Calculated properties

crystal	space group	method	result
ordered Mg$_{0.5}$Cd$_{0.5}$Te	#38	r²SCAN+rVV10 and r²SCAN	Froehlich coupling parameter of the electron polaron 0.556; polaron binding energy for electrons 12 meV; conduction-band polaron mass 0.20 mₑ; hole Fröhlich coupling constant 1.04; hole polaron binding energy 23 meV; polaron-renormalized hole effective mass 0.66 mₑ
C$_{7}$H$_{3}$N$_{2}$NaO$_{6}$	#152	r²SCAN+rVV10 and r²SCAN	Froehlich coupling parameter of the electron polaron 5.52; average LO phonon energy 43 meV
As2 Ba1 In2	#10	r²SCAN+rVV10 and r²SCAN	Froehlich coupling parameter of the electron polaron 0.286; polaron binding energy for electrons 5.6 meV; conduction-band polaron mass 0.12 mₑ; hole Fröhlich coupling constant 0.449; hole polaron binding energy 9.1 meV; polaron-renormalized hole effective mass 0.26 mₑ
Ba2 F10 Mg3	#12	DFT-r2SCAN	Froehlich coupling parameter of the electron polaron 4.61; polaron binding energy for electrons 209 meV; conduction-band polaron mass 1.7 mₑ; average LO phonon energy 42 meV
Ba3 In1 S6 Y1	#167	r²SCAN+rVV10 and r²SCAN	Froehlich coupling parameter of the electron polaron 1.80; polaron binding energy for electrons 62 meV; conduction-band polaron mass 0.78 mₑ; hole Fröhlich coupling constant 2.82; hole polaron binding energy 99 meV; polaron-renormalized hole effective mass 2.7 mₑ
P2 Si1 Sr1	#122	DFT-r2SCAN	Froehlich coupling parameter of the electron polaron 0.903; polaron binding energy for electrons 25 meV; conduction-band polaron mass 0.63 mₑ; hole Fröhlich coupling constant 0.788; hole polaron binding energy 23 meV; polaron-renormalized hole effective mass 0.51 mₑ
C$_{3}$H$_{9}$Cl$_{3}$GaOP	#9	r²SCAN+rVV10 and r²SCAN	Froehlich coupling parameter of the electron polaron 2.78; polaron binding energy for electrons 77 meV; conduction-band polaron mass 1.3 mₑ; hole Fröhlich coupling constant 7.60; average LO phonon energy 27 meV
Ca1 Li1 O4 P1	#159	DFT-r2SCAN	Froehlich coupling parameter of the electron polaron 4.39; polaron binding energy for electrons 209 meV; conduction-band polaron mass 1.8 mₑ; average LO phonon energy 45 meV
ordered CuGa$_{0.5}$Al$_{0.5}$Se$_{2}$	#121	DFT-r2SCAN	Froehlich coupling parameter of the electron polaron 0.181; polaron binding energy for electrons 6.1 meV; conduction-band polaron mass 0.12 mₑ; hole Fröhlich coupling constant 0.410; hole polaron binding energy 14 meV; polaron-renormalized hole effective mass 0.69 mₑ
BaYCuTe3	Cmcm	r²SCAN+rVV10 and r²SCAN	Froehlich coupling parameter of the electron polaron 1.22; polaron binding energy for electrons 22 meV; conduction-band polaron mass 0.64 mₑ; hole Fröhlich coupling constant 1.07; hole polaron binding energy 20 meV; polaron-renormalized hole effective mass 0.45 mₑ
ordered Ba$_{0.8}$Ca$_{0.2}$S	#166	r²SCAN+rVV10 and r²SCAN	Froehlich coupling parameter of the electron polaron 1.99; polaron binding energy for electrons 69 meV; conduction-band polaron mass 0.68 mₑ; hole Fröhlich coupling constant 2.80; hole polaron binding energy 98 meV
MgF2	Pa-3	DFT-r2SCAN	Froehlich coupling parameter of the electron polaron 4.24; polaron binding energy for electrons 264 meV; conduction-band polaron mass 1.4 mₑ; hole Fröhlich coupling constant 13.6; average LO phonon energy 58 meV
delafossite LuAgO$_{2}$	-	DFT-r2SCAN	Froehlich coupling parameter of the electron polaron 1.28; polaron binding energy for electrons 75 meV; conduction-band polaron mass 0.68 mₑ; hole Fröhlich coupling constant 1.95; hole polaron binding energy 116 meV; polaron-renormalized hole effective mass 1.7 mₑ
Mg1 S7 Y4	#8	DFT-r2SCAN	Froehlich coupling parameter of the electron polaron 2.43; polaron binding energy for electrons 69 meV; conduction-band polaron mass 1.0 mₑ; hole Fröhlich coupling constant 2.49; hole polaron binding energy 76 meV; polaron-renormalized hole effective mass 1.5 mₑ
LaGaTeO6	P-31c	DFT-r2SCAN	Froehlich coupling parameter of the electron polaron 2.50; polaron binding energy for electrons 151 meV; conduction-band polaron mass 0.97 mₑ; average LO phonon energy 58 meV
Mg3(BO3)(OH)3	P63/m	DFT-r2SCAN	Froehlich coupling parameter of the electron polaron 2.92; polaron binding energy for electrons 258 meV; conduction-band polaron mass 1.5 mₑ; average LO phonon energy 85 meV
Mo1 O6 Y2	#136	DFT-r2SCAN	Froehlich coupling parameter of the electron polaron 3.84; polaron binding energy for electrons 308 meV; conduction-band polaron mass 6.0 mₑ; hole Fröhlich coupling constant 3.70; hole polaron binding energy 298 meV; polaron-renormalized hole effective mass 5.5 mₑ
In2 Li2 S6 Si1	#9	DFT-r2SCAN	Froehlich coupling parameter of the electron polaron 1.37; polaron binding energy for electrons 48 meV; conduction-band polaron mass 0.54 mₑ; hole Fröhlich coupling constant 2.27; hole polaron binding energy 82 meV; polaron-renormalized hole effective mass 1.8 mₑ
ordered Hf$_{0.25}$Zr$_{0.75}$S$_{2}$	#166	r²SCAN+rVV10 and r²SCAN	Froehlich coupling parameter of the electron polaron 1.34; polaron binding energy for electrons 51 meV; conduction-band polaron mass 0.68 mₑ; hole Fröhlich coupling constant 1.78; hole polaron binding energy 71 meV; polaron-renormalized hole effective mass 1.4 mₑ
ordered ZnGe$_{0.5}$Si$_{0.5}$N$_{2}$	#4	DFT-r2SCAN	Froehlich coupling parameter of the electron polaron 0.613; polaron binding energy for electrons 54 meV; conduction-band polaron mass 0.31 mₑ; average LO phonon energy 88 meV
ordered ZnTe$_{0.125}$Se$_{0.875}$	#216	DFT-r2SCAN	Froehlich coupling parameter of the electron polaron 0.364; polaron binding energy for electrons 11 meV; conduction-band polaron mass 0.13 mₑ; hole Fröhlich coupling constant 0.795; hole polaron binding energy 24 meV; polaron-renormalized hole effective mass 0.77 mₑ
β-Hf$_{2}$O(PO$_{4}$)$_{2}$	-	DFT-r2SCAN	Froehlich coupling parameter of the electron polaron 4.68; polaron binding energy for electrons 370 meV; hole Fröhlich coupling constant 6.09; average LO phonon energy 73 meV
Ca1 Cs1 N3 O6	#146	DFT-r2SCAN	Froehlich coupling parameter of the electron polaron 9.37; hole Fröhlich coupling constant 10.8; average LO phonon energy 30 meV
Al1 Co1 O3	#148	r²SCAN+U	Froehlich coupling parameter of the electron polaron 1.77; polaron binding energy for electrons 167 meV; conduction-band polaron mass 3.1 mₑ; average LO phonon energy 93 meV